Computed values

1. monoclinic As2S3O2 (space group C2/c): rev-vdW-DF2 volume of the conventional unit cell 535.3 Å³, number of atoms in the cell 28, volume per atom 19.12 Å³
2. rhombohedral Li3Ga2 (space group R-3m): PW91 volume of the conventional unit cell (hexagonal axes, Z = 3) 230.1 Å³
3. tetragonal Hf2TaCN2 (space group I4/mmm): DFT (PBEsol) volume of the conventional unit cell (Z = 2) 135.5 Å³
4. GaSb2 (space group R-3m): r2SCAN+rVV10 volume of the conventional unit cell (hexagonal axes) 551.9 Å³, number of formula units Z 6, volume per atom 30.66 Å³
5. orthorhombic Sr2Au3Ga (space group Pmm2): OFR2 volume of the conventional unit cell (Z = 1) 147.3 Å³
6. Mg6Zn2N (space group Fm-3m): HISS volume of the conventional unit cell 636.0 Å³, number of atoms in the cell 36
7. zinc blende MgSe: MS0 volume of the conventional unit cell 210.9 Å³, number of atoms in the cell 8, volume per atom 26.36 Å³
8. ε-ZrH2 (space group I4/mmm): DFT (PBE) volume of the conventional unit cell 55.12 Å³, number of formula units Z 2
9. CsCl-type InLa: BEEF-vdW volume of the conventional unit cell 63.15 Å³, number of atoms in the cell 2
10. hexagonal PrCdGa (space group P-62m): r2SCAN meta-GGA volume of the conventional unit cell (9 atoms) 216.8 Å³
11. trigonal Ta3V2CN4 (space group P3m1): SG4 volume of the conventional unit cell 99.23 Å³, number of formula units Z 1, volume per atom 9.923 Å³
12. Au (space group Fm-3m): WC volume of the conventional unit cell (4 atoms) 68.48 Å³
13. AuCu3-type ScIn3 (space group Pm-3m): r2SCAN meta-GGA volume of the conventional unit cell 90.96 Å³, number of atoms in the cell 4
14. monoclinic Li2CaThSe4 (space group Pm): rev-vdW-DF2 volume of the conventional unit cell 212.2 Å³, number of atoms in the cell 8
15. trigonal TeSe (space group P3121): r2SCAN+rVV10 volume of the conventional unit cell 181.7 Å³, number of atoms in the cell 6
16. monoclinic ordered Cd0.75Zn0.25Se0.75Te0.25 (space group Pm): MACE-MPA-0 (machine-learned potential) volume of the conventional unit cell (8 atoms) 240.1 Å³, volume per atom 30.01 Å³